orthorhombic BaAg2Bi2 (space group Cmmm) by DFT (r2SCAN) -> magnetic moment per atom 0.00 μ_B/atom